Calculations on Sc3Mg2Cu (P4/mmm) with r²SCAN yield a real part of the dielectric constant at a wavelength of 633 nm of -5.9 and an imaginary part of the dielectric constant at a wavelength of 633 nm of 13.
Calculations on the (102) surface of Sb2Te3 (Pnma) with r²SCAN+rVV10 yield a surface energy per unit area of 0.23 J/m^2.
Calculations on Hf2AlSi (P21/m) with r²SCAN yield a reflectivity at 450 nm of 46 %, a reflectivity at 550 nm of 48 %, a reflectivity at 633 nm of 49 % and a reflectivity at 650 nm of 49 %.
With r²SCAN+rVV10, we obtain for Rb2KZnBr5 (#140) a number of electrons in occupied 4p states per Br atom of 5.7 and an occupied Br 4p band center relative to the valence band maximum of -1.33 eV.
Calculations on hexagonal AlGa<sub>2</sub>N<sub>2</sub>Sb (P6<sub>3</sub>mc) with vdW-DF-cx (remark: doubtful) yield a DOS within ~0.4 eV of E<sub>F</sub> of 0.195 states/eV per atom.
Calculations on rhombohedral Br<sub>12</sub>CZr<sub>6</sub> (R-3) with r²SCAN yield a r2SCAN band gap without spin-orbit coupling of 0.50 eV.
With r²SCAN+rVV10, we obtain for I4mm Pb2ZrTiO6(100) [perovskite (110)] on Fddd Ag2SO4(011) a closest atomic contact across the interface of 2.15 Å.
Calculations on tetragonal Cl<sub>4</sub>Pb (I-42m) (at 1.5 GPa) with HSE06+BSE yield a lowest direct exciton binding energy of 1.204 eV and an excitation energy of the lowest-lying bright excitonic state of 2.051 eV.
Calculations on a N<sub>Se</sub>-Al<sub>Zn</sub> pair in zinc-blende SeZn with HSE yield a complex binding energy for Fermi energy at the valence band edge (energy released on pairing) of 1.01 eV, a complex binding energy for Fermi energy at mid-gap (energy released on pairing) of 1.01 eV, a complex binding energy for Fermi energy at the conduction band edge (energy released on pairing) of 1.01 eV and a complex binding energy for neutral pair from neutral constituents (energy released on pairing) of 3.43 eV.
Calculations on SrSnOTe (Pnma) with r²SCAN+rVV10 yield a bandgap pressure coefficient α<sub>P</sub> of 109 meV/GPa, a calculated band-gap deformation potential dE_g/d ln V of -3.16 eV, a calculated derivative of the smallest direct gap with respect to ln V of -2.56 eV and an inverse volume compressibility of 29.1 GPa.
With r²SCAN, we obtain for tetragonal ordered Rb<sub>0.5</sub>K<sub>0.5</sub>OsO<sub>4</sub> (I-4m2) an E<sub>form</sub> of -1.36 eV atom⁻¹.
Calculations on tetragonal CdF<sub>6</sub>Hg<sub>2</sub> (P4<sub>2</sub>/mnm) with HSE yield a calculated electronic band gap of 2.87 eV.